## LiB2AsO6 (R-3)
r²SCAN results
E_above_hull: 46 meV per atom
cohesive energy of the solid: 5.48 eV atom⁻¹
ρ_calc: 3.82 g/cm^3

## In4CdP4Se (R3m, No. 160), electron transport
HSE06 with spin–orbit coupling results
peak thermoelectric power factor per relaxation time at 300 K: 1.2 ×10¹⁰ W/(m K² s)
peak thermoelectric power factor per relaxation time at 600 K: 3.2 ×10¹⁰ W/(m K² s)
peak thermoelectric power factor per relaxation time at 900 K: 5.7 ×10¹⁰ W/(m K² s)

## InZn3LaCa (P3m1, No. 156)
HSE06 results
lowest ω_opt(Γ) (< 0 if imaginary): 57.24 cm-1

## Ba2F5 (Ibam, No. 72)
r²SCAN results
volume: 16.9 Å³/atom

## Zn4Mg8La (I4/mmm, No. 139)
r²SCAN results
ε2^inter(3 eV): 8.5
ε2^inter(5 eV): 2.5

## Sn2AgCuSc2S6 (Cm, No. 8), +2% uniaxial strain along [100]
r²SCAN results
strain-induced change in total energy: 1.085 meV per atom
tension-positive uniaxial stress: 0.797 GPa

## Ru2Y7Se2 (Imm2, No. 44)
r²SCAN results
mean Y Bader volume: 19.2 Å^3
mean Ru Bader volume: 37.7 Å^3
mean Se Bader volume: 32.5 Å^3

## Rh4WTi5 (P4/mmm, No. 123)
r²SCAN results
ρλ along the worst axis: 41.4 ×10⁻¹⁶ Ω m²